Compound & Space group & Functional & Result \\
\hline
cubic TlAg3TiSe4 & #215 & r²SCAN+rVV10 & centre of gravity of the occupied Ti 3d states with respect to the top of the valence band -2.32 eV; 4p-projected electron count per Se site in the occupied bands 4.7; centre of gravity of the occupied Se 4p states with respect to the top of the valence band -2.80 eV \\
tetragonal SrCdGeCl6 & #102 & r²SCAN+rVV10 & centre of gravity of the occupied Cl 3p states with respect to the top of the valence band -2.14 eV \\
monoclinic K2Tl2HgBr6 & #12 & r²SCAN+rVV10 & centre of gravity of the occupied Hg 5d states with respect to the top of the valence band -5.74 eV; 4p-projected electron count per Br site in the occupied bands 5.6; centre of gravity of the occupied Br 4p states with respect to the top of the valence band -1.61 eV \\
CsSbTe2 & P21/c & r²SCAN+rVV10 & centre of gravity of the occupied Te 5s states with respect to the top of the valence band -10.35 eV; 5p-projected electron count per Te site in the occupied bands 4.6; centre of gravity of the occupied Te 5p states with respect to the top of the valence band -1.70 eV \\
orthorhombic BaGd2Se4 & #62 & r²SCAN+rVV10 & centre of gravity of the occupied Se 4p states with respect to the top of the valence band -1.76 eV \\
monoclinic KMnNpSe3 & #11 & r²SCAN+rVV10 & centre of gravity of the occupied Np 5f states with respect to the top of the valence band -0.87 eV; 4p-projected electron count per Se site in the occupied bands 4.8; centre of gravity of the occupied Se 4p states with respect to the top of the valence band -3.20 eV \\
cubic In4SnSe4 & #205 & r²SCAN+rVV10 & centre of gravity of the occupied Sn 5p states with respect to the top of the valence band -1.69 eV; 4p-projected electron count per Se site in the occupied bands 4.5; centre of gravity of the occupied Se 4p states with respect to the top of the valence band -2.25 eV \\
monoclinic SrMnInBr5 & #15 & r²SCAN+U+rVV10 & centre of gravity of the occupied Br 4p states with respect to the top of the valence band -1.98 eV \\
monoclinic Mg3SnTe4 & #13 & r²SCAN+rVV10 & centre of gravity of the occupied Te 5p states with respect to the top of the valence band -2.75 eV \\
Ag2PbSnBr6 & R-3 & r²SCAN+rVV10 & centre of gravity of the occupied Sn 5s states with respect to the top of the valence band -5.30 eV; 5p-projected electron count per Sn site in the occupied bands 1.5; 4p-projected electron count per Br site in the occupied bands 5.4; centre of gravity of the occupied Br 4p states with respect to the top of the valence band -2.70 eV \\
K3Ac3SnS8 & R-3m & r²SCAN+rVV10 & centre of gravity of the occupied Sn 5s states with respect to the top of the valence band -6.64 eV; 5p-projected electron count per Sn site in the occupied bands 1.9; 3p-projected electron count per S site in the occupied bands 4.8; centre of gravity of the occupied S 3p states with respect to the top of the valence band -0.97 eV \\
monoclinic LiPb2BrCl4 & #12 & r²SCAN+rVV10 & centre of gravity of the occupied Cl 3p states with respect to the top of the valence band -2.14 eV \\
monoclinic Cs3Ce2AgSe6 & #12 & r²SCAN+rVV10 & centre of gravity of the occupied Ce 4f states with respect to the top of the valence band -0.82 eV; 4p-projected electron count per Se site in the occupied bands 4.7; centre of gravity of the occupied Se 4p states with respect to the top of the valence band -1.58 eV \\
rhombohedral CsLaIn2Br6 & #146 & r²SCAN+rVV10 & centre of gravity of the occupied In 5s states with respect to the top of the valence band -2.26 eV; 5p-projected electron count per In site in the occupied bands 0.9; 4p-projected electron count per Br site in the occupied bands 5.4; centre of gravity of the occupied Br 4p states with respect to the top of the valence band -2.22 eV \\
TlHfPS5 & P-1 & r²SCAN+rVV10 & centre of gravity of the occupied S 3p states with respect to the top of the valence band -2.22 eV \\
RbBe2UCl8 & R-3 & r²SCAN+U & centre of gravity of the occupied Cl 3p states with respect to the top of the valence band -3.73 eV \\